Simulation summary

compound; space group; functional; result
BaRuZn2Ge; P4/mmm; r2SCAN; "average Bader volume per Ba atom 27.1 Å3; average Bader volume per Ru atom 21.7 Å3; average Bader volume per Zn atom 20.2 Å3; average Bader volume per Ge atom 24.5 Å3"
monoclinic K2P2O5F2; C2/c, #15; r2SCAN; "average Bader volume per K atom 19.9 Å3; average Bader volume per P atom 3.0 Å3; average Bader volume per O atom 18.5 Å3; average Bader volume per F atom 16.6 Å3"
orthorhombic Zn3Au2CuHf2Sc; Amm2, #38; r2SCAN; "average Bader volume per Sc atom 11.0 Å3; average Bader volume per Hf atom 14.3 Å3; average Bader volume per Cu atom 16.2 Å3; average Bader volume per Au atom 25.4 Å3; average Bader volume per Zn atom 16.0 Å3"
monoclinic AuYCaSe3; P21/m, #11; r2SCAN; "average Bader volume per Ca atom 14.3 Å3; average Bader volume per Y atom 14.8 Å3; average Bader volume per Au atom 22.4 Å3; average Bader volume per Se atom 32.2 Å3"